Computed values

According to r2SCAN + SOC, B$_{2}$CS [I$\bar{4}$2d, no. 122] has a thermoelectric power of the undoped crystal at 900 K of -25 uV/K.
According to r2SCAN + SOC, Ta$_{3}$Ga$_{2}$ [P4/mbm, no. 127] (remark: The undoped crystal's own electrons and holes change the coefficient by 10 μV/K or more up to 10²¹ per cm³ at 300 K, up to 10²¹ at 600 K and up to 10²¹ at 900 K, and the second set's often at heavier doping and lower temperature too. Those values hang on the overlap, and on giving electrons and holes the same relaxation time. HSE06 gives these bands no gap) has a thermoelectric power of the undoped crystal at 300 K of 8 uV/K, a thermoelectric power of the undoped crystal at 600 K of 17 uV/K and a thermoelectric power of the undoped crystal at 900 K of 24 uV/K.
According to r2SCAN + SOC, BeP$_{2}$ [C2/c, no. 15] (remark: The undoped crystal's own electrons and holes change the coefficient by 10 μV/K or more up to 10¹⁸ per cm³ at 900 K, and the second set's often at heavier doping and lower temperature too. Those values hang on the gap, and on giving electrons and holes the same relaxation time. r2SCAN usually makes a gap too narrow. HSE06 gives these bands a gap of 1.53 eV) has a thermoelectric power of the undoped crystal along its lowest-resistivity direction at 600 K of -13 uV/K, a thermoelectric power of the undoped crystal along its lowest-resistivity direction at 900 K of 38 uV/K, an undoped Seebeck coefficient along the second-best conducting direction at 600 K of 111 uV/K, an undoped Seebeck coefficient along the second-best conducting direction at 900 K of 83 uV/K, an intrinsic thermopower along the third most conductive direction at 600 K of 68 uV/K and an intrinsic thermopower along the third most conductive direction at 900 K of 10 uV/K.
At the r2SCAN + SOC level, TlPbI$_{3}$ [Cmcm, no. 63] shows a thermoelectric power of the undoped crystal at 900 K of -611 uV/K.
At the HSE06 + SOC level, Sr2AgCuO4 [P4/mmm] shows a thermoelectric power of the undoped crystal at 300 K of 16 uV/K, a thermoelectric power of the undoped crystal at 600 K of 29 uV/K and a thermoelectric power of the undoped crystal at 900 K of 38 uV/K.
At the r2SCAN + SOC level, alpha-RhBi$_{2}$ (remark: The undoped crystal's own electrons and holes change the coefficient by 10 μV/K or more up to 10²⁰ per cm³ at 300 K, up to 10²¹ at 600 K and up to 10²¹ at 900 K, and the second set's often at heavier doping and lower temperature too. Those values, of which some even have their sign reversed, hang on the overlap, and on giving electrons and holes the same relaxation time. HSE06 gives these bands no gap) shows an intrinsic thermopower along the third most conductive direction at 300 K of 61 uV/K, an intrinsic thermopower along the third most conductive direction at 600 K of 19 uV/K and an intrinsic thermopower along the third most conductive direction at 900 K of -17 uV/K.
At the HSE06 + SOC level, InGa$_{4}$Sb$_{5}$ [R3m, no. 160] shows an intrinsic Seebeck coefficient along the a axis at 300 K of -263 uV/K, an intrinsic Seebeck coefficient along the a axis at 600 K of -178 uV/K, an intrinsic Seebeck coefficient along the a axis at 900 K of -178 uV/K, an intrinsic c-axis thermopower at 300 K of -445 uV/K, an intrinsic c-axis thermopower at 600 K of -256 uV/K and an intrinsic c-axis thermopower at 900 K of -238 uV/K.
At the HSE06 + SOC level, AgBiS$_{2}$ [R$\bar{3}$m, no. 166] shows an intrinsic Seebeck coefficient along the a axis at 600 K of -6 uV/K, an intrinsic Seebeck coefficient along the a axis at 900 K of 49 uV/K, an intrinsic c-axis thermopower at 600 K of 807 uV/K and an intrinsic c-axis thermopower at 900 K of 616 uV/K.
At the r2SCAN + SOC level, Cs$_{2}$SiP$_{2}$ [Ibam, no. 72] shows a thermoelectric power of the undoped crystal at 900 K of -161 uV/K.
According to HSE06 + SOC, CsAu(NH$_{3}$) [C2/c, no. 15] has a thermoelectric power of the undoped crystal along its lowest-resistivity direction at 600 K of 231 uV/K, a thermoelectric power of the undoped crystal along its lowest-resistivity direction at 900 K of 137 uV/K, an undoped Seebeck coefficient along the second-best conducting direction at 900 K of -68 uV/K, an intrinsic thermopower along the third most conductive direction at 600 K of -1040 uV/K and an intrinsic thermopower along the third most conductive direction at 900 K of -700 uV/K.
According to HSE06 + SOC, LiAsSe2 [Cc] has a thermoelectric power of the undoped crystal at 600 K of -468 uV/K and a thermoelectric power of the undoped crystal at 900 K of -388 uV/K.
At the r2SCAN + SOC level, Tl2CdSnTe4 [I-42m] (remark: The undoped crystal's own electrons and holes change the coefficient by 10 μV/K or more up to 10¹⁸ per cm³ at 600 K and up to 10¹⁹ at 900 K, and the second set's often at heavier doping and lower temperature too. Those values, of which some even have their sign reversed, hang on the gap, and on giving electrons and holes the same relaxation time. r2SCAN usually makes a gap too narrow. HSE06 gives these bands a gap of 0.68 eV) shows a thermoelectric power of the undoped crystal at 300 K of -340 uV/K, a thermoelectric power of the undoped crystal at 600 K of -187 uV/K and a thermoelectric power of the undoped crystal at 900 K of -137 uV/K.
At the HSE06 + SOC level, 3R-WSe2 [R3m] shows a thermoelectric power of the undoped crystal at 900 K of -113 uV/K.
According to r2SCAN + SOC, Cu3SbSe4 [I-42m] (remark: The undoped crystal's own electrons and holes change the coefficient by 10 μV/K or more up to 10²¹ per cm³ at 300 K, up to 10²¹ at 600 K and up to 10²¹ at 900 K, and the second set's often at heavier doping and lower temperature too. Those values hang on the overlap, and on giving electrons and holes the same relaxation time. r2SCAN can close a real gap. HSE06 gives these bands no gap) has an intrinsic Seebeck coefficient along the a axis at 300 K of 13 uV/K, an intrinsic Seebeck coefficient along the a axis at 600 K of 22 uV/K, an intrinsic Seebeck coefficient along the a axis at 900 K of 27 uV/K, an intrinsic c-axis thermopower at 300 K of 49 uV/K, an intrinsic c-axis thermopower at 600 K of 82 uV/K and an intrinsic c-axis thermopower at 900 K of 101 uV/K.
According to r2SCAN + SOC, α-ZrNI [Pmmn] has an intrinsic Seebeck coefficient along the a axis at 900 K of 107 uV/K, a S$_{b}$ (undoped, 900 K) of -581 uV/K and an intrinsic c-axis thermopower at 900 K of 1054 uV/K.
At the HSE06 + SOC level, MgHg$_{3}$Se$_{4}$ [I$\bar{4}$2m, no. 121] shows an intrinsic Seebeck coefficient along the a axis at 600 K of -458 uV/K, an intrinsic Seebeck coefficient along the a axis at 900 K of -299 uV/K, an intrinsic c-axis thermopower at 600 K of -451 uV/K and an intrinsic c-axis thermopower at 900 K of -294 uV/K.
According to r2SCAN + SOC, PtGe$_{2}$Te$_{2}$Se$_{2}$ [C2/m, no. 12] (remark: The undoped crystal's own electrons and holes change the coefficient by 10 μV/K or more up to 10¹⁸ per cm³ at 300 K, up to 10¹⁹ at 600 K and up to 10²⁰ at 900 K, and the second set's often at heavier doping and lower temperature too. Those values, of which some even have their sign reversed, hang on the gap, and on giving electrons and holes the same relaxation time. r2SCAN usually makes a gap too narrow. HSE06 gives these bands a gap of 0.40 eV) has a thermoelectric power of the undoped crystal along its lowest-resistivity direction at 300 K of -102 uV/K, a thermoelectric power of the undoped crystal along its lowest-resistivity direction at 600 K of -48 uV/K, a thermoelectric power of the undoped crystal along its lowest-resistivity direction at 900 K of -38 uV/K, an undoped Seebeck coefficient along the second-best conducting direction at 300 K of -94 uV/K, an undoped Seebeck coefficient along the second-best conducting direction at 600 K of -19 uV/K and an undoped Seebeck coefficient along the second-best conducting direction at 900 K of -1 uV/K.
According to HSE06 + SOC, La$_{2}$AgP$_{2}$O [C2/m, no. 12] has a thermoelectric power of the undoped crystal at 300 K of -129 uV/K, a thermoelectric power of the undoped crystal at 600 K of -18 uV/K and a thermoelectric power of the undoped crystal at 900 K of 11 uV/K.
At the r2SCAN + SOC level, MgNb2O4 [Pbcm] shows a thermoelectric power of the undoped crystal at 900 K of 230 uV/K.
According to r2SCAN + SOC, Cu2HgSiSeS3 [Cm] (remark: The undoped crystal's own electrons and holes change the coefficient by 10 μV/K or more up to 10¹⁸ per cm³ at 600 K and up to 10¹⁹ at 900 K, and the second set's often at heavier doping and lower temperature too. Those values, of which some even have their sign reversed, hang on the gap, and on giving electrons and holes the same relaxation time. r2SCAN usually makes a gap too narrow. HSE06 gives these bands a gap of 1.39 eV) has an intrinsic thermopower along the third most conductive direction at 300 K of -770 uV/K, an intrinsic thermopower along the third most conductive direction at 600 K of -318 uV/K and an intrinsic thermopower along the third most conductive direction at 900 K of -189 uV/K.
According to HSE06 + SOC, Lu2MgGe2 [P4/mbm] has a thermoelectric power of the undoped crystal at 300 K of 3 uV/K, a thermoelectric power of the undoped crystal at 600 K of 6 uV/K and a thermoelectric power of the undoped crystal at 900 K of 7 uV/K.
At the HSE06 + SOC level, NbSiSb [P4/nmm, no. 129] shows a thermoelectric power of the undoped crystal at 300 K of -9 uV/K, a thermoelectric power of the undoped crystal at 600 K of -12 uV/K and a thermoelectric power of the undoped crystal at 900 K of -13 uV/K.
According to r2SCAN + SOC, Na2CS3 [C2/c] has a thermoelectric power of the undoped crystal along its lowest-resistivity direction at 900 K of -49 uV/K, an undoped Seebeck coefficient along the second-best conducting direction at 900 K of -237 uV/K and an intrinsic thermopower along the third most conductive direction at 900 K of -854 uV/K.
At the r2SCAN + SOC level, MgCdTe$_{2}$ [P3m1, no. 156] shows a thermoelectric power of the undoped crystal at 900 K of -627 uV/K.